Simulation summary

Crystal & Space group & System & Method & Remark & Result \\
\hline
orthorhombic Ru2PdNi3GeSi2 & Amm2 & Amm2 order with 33% unlike pairs & SOGGA & doubtful: it includes the strain energy of another functional's geometry & total energy with respect to the Amm2 configuration with 67% unlike-atom pairs -16.28 meV atom⁻¹ \\
PdGe/AlGaN2(000-1) interface & - & - & DFT (r2SCAN) & - & interfacial energy 1.98 J/m² \\
W3Al in contact with HfO2 & - & - & DFT (r2SCAN) & a learned potential made the glass; this method failed a lab check: effective work function on HfO₂ & effective work function 3.657 eV \\
monoclinic C13H13ClFNO6 & P21 & - & r2SCAN+rVV10 & - & m*_h,b 4.8 m₀ \\
Hf2CSi & P63/mmc & - & hybrid DFT (HSE06) & - & minimum optical phonon frequency ω_min at the Γ point (imaginary modes negative) 64.79 1/cm \\
tetragonal HfRh3Al2 & P4/mmm & - & DFT (r2SCAN) & - & real part of the dielectric constant at a wavelength of 633 nm -0.29; optical dielectric constant (imaginary part, 633 nm) 21 \\
Ba5As3 & P63/mcm & - & r2SCAN+rVV10 & - & number of electrons outside the atoms per formula unit 0.30 \\
tetragonal Fe4Al3 & I4/mmm & - & DFT (PBEsol) & - & magnetic moment per atom 1.07 μB/atom \\
tetragonal Ca4Sb2S & I-42d & - & r2SCAN+rVV10 and r2SCAN & - & maximum longitudinal piezoelectric stress coefficient 0.68 C m⁻²; maximum longitudinal piezoelectric strain coefficient 17.4 pC/N; largest shear component of the piezoelectric strain tensor 57.8 pC/N; magnitude of the hydrostatic piezoelectric coefficient d_h 0.0 pC/N; maximum g_33 over all directions 72.1 mV m/N; largest squared thickness coupling factor 3.3 % \\
orthorhombic BaNi2Zn3 & Cmcm & - & DFT (r2SCAN) & - & magnitude of the Ni quadrupole coupling constant 14.5 MHz; highest pure quadrupole resonance frequency of nickel 7.28 MHz \\
monoclinic MgFeCo2C & C2/m & - & DFT (r2SCAN) & - & logarithmic volume derivative of the magnetic moment 1.33; bulk modulus of elasticity 140 GPa \\
Er3Pt4 & R-3 & - & DFT (r2SCAN) & - & real part of the dielectric constant at a wavelength of 633 nm -1.2; optical dielectric constant (imaginary part, 633 nm) 20 \\
rhombohedral LuMo6S8 & R-3 & - & DFT (r2SCAN) & - & single-crystal elastic constant C11 132 GPa; single-crystal elastic constant C12 56.8 GPa; single-crystal elastic constant C13 74.0 GPa; single-crystal elastic constant C33 254 GPa; single-crystal elastic constant C44 57.9 GPa; single-crystal elastic constant C14 21.7 GPa \\
(100) orthorhombic Mn5Ir surface & Cmmm & - & DFT (r2SCAN) & - & WF 4.18 eV \\
rhombohedral Th3Ga2S2 & R-3m & - & hybrid DFT (HSE06) & - & computed band gap E_g 0.00 eV \\
tetragonal Hf8RhCu3 & P4/mmm & - & DFT (r2SCAN) & - & plasma energy 3.31 eV; RMS Fermi velocity 4.21 ×10⁵ m/s; ρλ 19.8 ×10⁻¹⁶ Ω m²; minimum plasma frequency 1.80 eV; largest intraband plasma frequency 3.85 eV; ρλ product along the best axis 14.6 ×10⁻¹⁶ Ω m² \\
monoclinic Cu2ZnGeSeS2Te & Cm & - & DFT (r2SCAN) & - & average nearest-neighbor distance around S (CN = 4) 2.319 Å; average nearest-neighbor distance around Se (CN = 4) 2.427 Å \\
diamond-cubic Ge & - & Hf diffusing interstitially, doubly positive, unpaired electrons: 2 & RPA+ on r2SCAN's orbitals & r2SCAN's gap at that k-point is only 0.32 eV in one structure, and the RPA is unsure at small gaps & three-dimensional diffusion barrier 1.63 eV \\
monoclinic Bi2O3 & P21/c & N_O, site 4e at 0.22 0.05 0.34, in the growth that favours it most & r2SCAN with HSE06 band edges & further charges may be stable & E_f(q = +3, E_F = E_VBM) -0.01 eV; E_f(q = +2, E_F = E_VBM) 1.24 eV; E_f(q = +1, E_F = E_VBM) 2.32 eV; E_f(q = 0, E_F = E_VBM) 3.58 eV; E_f(q = -1, E_F = E_VBM) 4.27 eV \\
orthorhombic Ti3MoGa2 & Cmmm & - & DFT (r2SCAN) & - & formation energy from the elements -0.49 eV atom⁻¹ \\
tetragonal Sr2NiPd3As4 & P-4m2 & - & DFT (r2SCAN) & - & mass per unit volume 7.28 g/cm³ \\
HfZrO4 & Pc & Al on Zr's site next to Y on Zr's site, an ordered alloy & DFT (r2SCAN) & - & metastable transition level ε(0/-) measured from the VBM 0.61 eV; metastable transition level ε(-/2-) measured from the VBM 0.56 eV \\
rhombohedral Pb2Sn2SeTe3 & R3m & +1% biaxial strain in the (0001) plane & DFT (PBEsol) & - & strain energy 1.274 meV atom⁻¹; ⟨σ_∥⟩ (tension positive) 0.657 GPa \\
La3IrC4 & C2/m & 193Ir Mössbauer spectrum & DFT (r2SCAN) & - & Ir isomer shift δ (vs. Ir metal) 1.90 mm/s \\
orthorhombic Y3SiN & Cmcm & +0.5% biaxial strain in the (001) plane & DFT (r2SCAN) & - & N(E) within ~0.2 eV of E_F 0.812 states/eV per atom; strain energy 0.538 meV atom⁻¹; ⟨σ_∥⟩ (tension positive) 0.833 GPa \\
Si0.5Y0.5O1.07N0.46/GaN insulator-semiconductor interface & - & - & r2SCAN with hybrid band edges & a learned potential made the glass; this method failed a lab check: barrier for electrons & conduction band offset of Si0.5Y0.5O1.07N0.46 with respect to GaN 2.069 eV \\
CaMg5Bi4 & P-3m1 & - & r2SCAN with spin–orbit coupling & The undoped crystal's own electrons and holes change the coefficient by 10 μV/K or more up to 10¹⁹ per cm³ at 300 K, up to 10²⁰ at 600 K and up to 10²⁰ at 900 K, and the second set's often at heavier doping and lower temperature too. Those values, of which some even have their sign reversed, hang on the gap, and on giving electrons and holes the same relaxation time. r2SCAN usually makes a gap too narrow. HSE06 gives these bands no gap & intrinsic conductivity per unit relaxation time (σ/τ) at T = 300 K 1.1 ×10¹⁸ per Ω m s; intrinsic conductivity per unit relaxation time (σ/τ) at T = 600 K 3.7 ×10¹⁸ per Ω m s; intrinsic conductivity per unit relaxation time (σ/τ) at T = 900 K 7.0 ×10¹⁸ per Ω m s \\
MoTlOCl4 & C2 & +3% uniaxial strain along [001], other dimensions held & r2SCAN50 & - & computed band gap E_g 4.67 eV \\
LaYCu2O2S2 & P4mm & electrons & HSE06 with spin–orbit coupling & - & Seebeck coefficient at 900 K and a carrier concentration of 1e+18 cm⁻³ -544 μV/K; Seebeck coefficient at 900 K and a carrier concentration of 1e+19 cm⁻³ -348 μV/K \\
rhombohedral Dy2Fe14Al3 & R-3m & - & DFT (r2SCAN) & - & 5d orbital population per Dy atom (occupied states) 2.3; band center ε_5d − E_F of occupied Dy states -2.32 eV; 3d orbital population per Fe atom (occupied states) 6.8; band center ε_3d − E_F of occupied Fe states -2.54 eV; 3p orbital population per Al atom (occupied states) 2.7; band center ε_3p − E_F of occupied Al states -3.49 eV \\
rhombohedral Cs2Rb6AuTl6In5 & R-3 & - & r2SCAN+rVV10 & - & bulk modulus 14 GPa \\
monoclinic Sr2InGaN & P21/m & - & r2SCAN+rVV10 & - & bare Drude plasma energy 3.35 eV; minimum unscreened ħω_p over polarizations 0.78 eV; lowest plasmon energy 9.53 eV; solar absorptance at zero transmittance 57 %; T_vis of a 10 nm film 43 %; hyperbolic window width 0.95 eV \\